| Compound | Symmetry | Theory | Result |
|---|---|---|---|
| Pb3BrI5 | No. 156 | optB88-vdW | unit-cell volume 391.4 Å³; number of atoms in the cell 9; volume per atom 43.49 Å³ |
| cadmium tin antimonide CdSnSb2 | No. 122 | PET-OMAD-S (machine-learned potential) | volume of the conventional unit cell (Z = 4) 547.8 Å³ |
| NbTa2C2Si | No. 107 | DFT-PBEsol | volume of the conventional unit cell 165.6 Å³; number of formula units Z 2; volume per atom 13.80 Å³ |
| KCO3 | R-3c | DFT-r2SCAN | cell volume (hexagonal axes) 521.9 Å³; number of formula units Z 6; volume per atom 17.40 Å³ |
| TiO2 (titanium(IV) oxide) | No. 180 | DFT-PBEsol | unit-cell volume (9 atoms) 177.4 Å³; volume per atom 19.71 Å³ |
| KSb5S8 | No. 7 | DFT-PBE | cell volume V (Z = 4) 1571 Å³ |
| VMoNi | P4/nmm | DFT-r2SCAN | unit cell volume (6 atoms) 78.66 Å³ |
| magnesium ruthenium rhodium antimonide MgRuRhSb | No. 129 | DFT-r2SCAN | volume of the conventional unit cell 123.1 Å³; number of atoms in the cell 8 |
| MgZn4O5 | C2/m | rigid-ion Morse (force field) | conventional cell volume (20 atoms) 182.9 Å³ |
| MoNa3O4F | No. 62 | r2SCAN+rVV10 | cell volume 519.5 Å³; number of formula units Z 4 |
| Zn-In compound ZnIn5 | No. 65 | DFT-r2SCAN | unit cell volume (Z = 2) 295.7 Å³ |
| sodium beryllium phosphide NaBe4P3 | No. 166 | DFT-r2SCAN | volume of the unit cell (hexagonal axes, 24 atoms) 344.8 Å³ |